Simulation summary

* diarsenic tritelluride (As2Te3) [C2/m]: r2SCAN+rVV10 cell volume V 584.1 Å³, number of atoms in the cell 20, volume per atom 29.20 Å³
* Ga2AlP3 [Imm2]: rSCAN cell volume V 243.5 Å³, number of atoms in the cell 12, volume per atom 20.29 Å³